{"compound": "tetragonal Pt4TaMg3", "space_group": "P4/mmm", "method": "r2SCAN", "energy above the convex hull [meV per atom]": 15, "atomisation energy per atom [eV atom⁻¹]": 5.32, "electronic density of states at the Fermi level N(EF) [per eV per atom]": 0.35, "bare Sommerfeld coefficient [mJ/(mol K²)]": 6.56, "calculated density [g/cm3]": 13.69, "E_form (SOC) [eV atom⁻¹]": -0.815}
{"compound": "amorphous Y79Al16La5 oxide", "method": "r2SCAN+rVV10", "remark": "a learned potential made the glass", "vibrational entropy at room temperature [k_B per atom]": 2.49, "zero-point energy [meV per atom]": 63.0}
{"compound": "monoclinic Rh3Ca3Ge8", "space_group": "C2/m", "method": "r2SCAN", "energy above the convex hull [meV per atom]": 144, "atomisation energy per atom [eV atom⁻¹]": 4.33, "electronic density of states at the Fermi level N(EF) [per eV per atom]": 0.37, "bare Sommerfeld coefficient [mJ/(mol K²)]": 12.2, "calculated density [g/cm3]": 6.44}
{"compound": "trigonal TiHf2C3", "space_group": "P-3m1", "method": "r2SCAN", "energy above the convex hull [meV per atom]": 40, "atomisation energy per atom [eV atom⁻¹]": 7.72, "electronic density of states at the Fermi level N(EF) [per eV per atom]": 0.13, "bare Sommerfeld coefficient [mJ/(mol K²)]": 1.80, "calculated density [g/cm3]": 10.4, "E_form (SOC) [eV atom⁻¹]": -1.011}
{"compound": "orthorhombic Sn9Al4Ba7", "space_group": "Fmm2", "method": "r2SCAN", "energy above the convex hull [meV per atom]": 9, "atomisation energy per atom [eV atom⁻¹]": 3.53, "electronic density of states at the Fermi level N(EF) [per eV per atom]": 0.40, "bare Sommerfeld coefficient [mJ/(mol K²)]": 18.8, "calculated density [g/cm3]": 5.16, "E_form (SOC) [eV atom⁻¹]": -0.637}
{"compound": "Y2Fe2C3", "space_group": "C2/m", "method": "r2SCAN", "energy above the convex hull [meV per atom]": 103, "atomisation energy per atom [eV atom⁻¹]": 6.00, "electronic density of states at the Fermi level N(EF) [per eV per atom]": 0.40, "bare Sommerfeld coefficient [mJ/(mol K²)]": 6.58, "calculated density [g/cm3]": 5.86}
{"compound": "monoclinic Sn3Hf2Sc4C3", "space_group": "C2/c", "method": "r2SCAN", "energy above the convex hull [meV per atom]": 30, "atomisation energy per atom [eV atom⁻¹]": 5.95, "electronic density of states at the Fermi level N(EF) [per eV per atom]": 0.30, "bare Sommerfeld coefficient [mJ/(mol K²)]": 8.4, "calculated density [g/cm3]": 7.19, "E_form (SOC) [eV atom⁻¹]": -0.830}
{"compound": "orthorhombic CoTiB3", "space_group": "Cmcm", "method": "r2SCAN", "energy above the convex hull [meV per atom]": 34, "atomisation energy per atom [eV atom⁻¹]": 6.35, "electronic density of states at the Fermi level N(EF) [per eV per atom]": 0.18, "bare Sommerfeld coefficient [mJ/(mol K²)]": 2.10, "calculated density [g/cm3]": 5.66}
{"compound": "orthorhombic Al2CoSr", "space_group": "Cmcm", "method": "r2SCAN", "energy above the convex hull [meV per atom]": 162, "atomisation energy per atom [eV atom⁻¹]": 3.66, "electronic density of states at the Fermi level N(EF) [per eV per atom]": 0.49, "bare Sommerfeld coefficient [mJ/(mol K²)]": 4.64, "calculated density [g/cm3]": 3.98}
{"compound": "ScTiCo2", "space_group": "P4/mmm", "system": "(110) surface, 6.3 Å film", "method": "PBEsol+DMFT", "γ [mJ/(mol K²)]": 9.672}
{"compound": "AuIn2", "method": "r2SCAN", "(V_compound − V_elements)/V_elements [%]": 1.14, "ΔfH [kJ/mol]": -90.3, "energy with respect to the most stable combination of other phases [kJ/mol]": -57, "Young's modulus [GPa]": 62.7, "bulk modulus [GPa]": 67, "modulus of rigidity (G) [GPa]": 23}
{"compound": "monoclinic PdNi3Ag3O8", "space_group": "C2/m", "method": "r2SCAN+U", "electronic density of states at the Fermi level N(EF) [per eV per atom]": 0.15, "bare Sommerfeld coefficient [mJ/(mol K²)]": 5.4, "calculated density [g/cm3]": 6.58}
{"compound": "rock-salt ScSe", "space_group": "Fm-3m", "method": "r2SCAN", "energy above the convex hull [meV per atom]": 33, "atomisation energy per atom [eV atom⁻¹]": 5.08, "electronic density of states at the Fermi level N(EF) [per eV per atom]": 0.60, "bare Sommerfeld coefficient [mJ/(mol K²)]": 2.82, "calculated density [g/cm3]": 5.06}
{"compound": "orthorhombic Pt5Pd5Y2", "space_group": "Pmmm", "method": "r2SCAN", "energy above the convex hull [meV per atom]": 40, "atomisation energy per atom [eV atom⁻¹]": 5.42, "electronic density of states at the Fermi level N(EF) [per eV per atom]": 0.77, "bare Sommerfeld coefficient [mJ/(mol K²)]": 21.8, "calculated density [g/cm3]": 13.07, "E_form (SOC) [eV atom⁻¹]": -0.648}
{"compound": "YTe2", "space_group": "P4/nmm", "method": "r2SCAN+rVV10", "molar heat capacity at constant volume at 50 K [J/(mol K)]": 39.3, "molar heat capacity at constant volume at 100 K [J/(mol K)]": 61.8, "molar heat capacity at constant volume at 200 K [J/(mol K)]": 71.1, "molar heat capacity at constant volume at 298 K [J/(mol K)]": 73.2, "molar heat capacity at constant volume at 600 K [J/(mol K)]": 74.4, "molar heat capacity at constant volume at 1000 K [J/(mol K)]": 74.7}
{"compound": "hexagonal Sn4Cu8Sr3", "space_group": "P63mc", "method": "r2SCAN", "energy above the convex hull [meV per atom]": 54, "atomisation energy per atom [eV atom⁻¹]": 3.59, "electronic density of states at the Fermi level N(EF) [per eV per atom]": 0.36, "bare Sommerfeld coefficient [mJ/(mol K²)]": 12.8, "calculated density [g/cm3]": 7.03, "E_form (SOC) [eV atom⁻¹]": -0.283}